Computed values

Calculations on zirconium titanate (ZrTiO4) in Pmma, #51 with SevenNet-l3i5+D3(BJ) (machine-learned potential) yield a conventional cell volume of 156.9 Å³ and a number of atoms in the cell of 12.
With MACE-MPA-0 (machine-learned potential), we obtain for CdHfO6Zn3 in R3m, #160 a volume of the unit cell (hexagonal axes) of 444.2 Å³, a number of formula units Z of 3 and a volume per atom of 13.46 Å³.
Calculations on VPt3 in Pm-3m with r2SCAN yield a volume of the conventional unit cell (Z = 1) of 59.28 Å³.
With PET-OMat-S (machine-learned potential), we obtain for NbW5Mo2 in I4/mmm a unit cell volume (16 atoms) of 260.7 Å³ and a volume per atom of 16.30 Å³.
Calculations on C9H11NO3 in P1 with PET-MAD-S 1.6+D3(BJ) (machine-learned potential) yield a unit-cell volume of 216.5 Å³ and a number of atoms in the cell of 24.
With r2SCAN, we obtain for HgScAlSe2Te2 in C2 a unit-cell volume (14 atoms) of 441.1 Å³.
With GFN1-xTB (tight binding), we obtain for CuCl2 in P4/mmm a conventional cell volume of 70.46 Å³ and a number of formula units Z of 1.
With r2SCAN, we obtain for half-Heusler titanium nickel stannide in F-43m, #216 a volume of the unit cell (Z = 4) of 205.9 Å³ and a volume per atom of 17.16 Å³.
With r2SCAN, we obtain for As2CuReV2 in Imma, #74 a cell volume V (24 atoms) of 348.5 Å³ and a volume per atom of 14.52 Å³.
With r2SCAN, we obtain for Ta2Nb2BiSe in Pmma a cell volume of 259.7 Å³ and a number of formula units Z of 2.
With r2SCAN, we obtain for Al2O5Rh in Cmcm, #63 a unit cell volume of 332.8 Å³, a number of formula units Z of 4 and a volume per atom of 10.40 Å³.
With r2SCAN, we obtain for SrIrGa3 in I4mm a unit-cell volume (10 atoms) of 203.3 Å³.
Calculations on Ag2CdS2SeSnTe in Cm, #8 with r2SCAN yield a unit cell volume of 440.1 Å³ and a number of atoms in the cell of 16.
Calculations on CTi6Zn2 in P-62m, #189 with LDA yield a unit cell volume of 124.7 Å³ and a number of atoms in the cell of 9.
Calculations on Ag2HgS2Se2Sn in Cm, #8 with r2SCAN yield a conventional cell volume of 844.0 Å³, a number of atoms in the cell of 32 and a volume per atom of 26.37 Å³.
Calculations on Bi2CdMgNaRb in Pmm2, #25 with PET-MAD-S 1.6 (machine-learned potential) yield a unit cell volume of 201.8 Å³, a number of formula units Z of 1 and a volume per atom of 33.63 Å³.
With PET-OMat-S (machine-learned potential), we obtain for GeLaPtSi in Cmcm, #63 a volume of the unit cell (Z = 4) of 328.7 Å³.
Calculations on Al3In3PAs5 in P1 with HSE06 yield a cell volume V (Z = 1) of 299.8 Å³.
With r2SCAN, we obtain for GeNa3S3 in P2_1/c, #14 a unit-cell volume of 632.0 Å³ and a number of atoms in the cell of 28.
Calculations on L11 CuNi with SevenNet-l3i5 (machine-learned potential) yield a unit-cell volume (hexagonal axes) of 67.20 Å³, a number of formula units Z of 3 and a volume per atom of 11.20 Å³.
With r2SCAN+rVV10, we obtain for three-layer Aurivillius Bi2La2O12Ti3 a volume of the unit cell of 475.8 Å³ and a number of atoms in the cell of 38.
Calculations on GeO8Si2Sn in P3, #143 with PBEsol yield a volume of the unit cell of 217.7 Å³ and a number of atoms in the cell of 12.
With r2SCAN+D3(BJ), we obtain for In2SeS in P2/m a volume of the unit cell of 225.2 Å³ and a number of formula units Z of 2.
With SevenNet-0 (machine-learned potential), we obtain for Ba3LaO8RuZn in Amm2, #38 a volume of the conventional unit cell (Z = 2) of 443.8 Å³.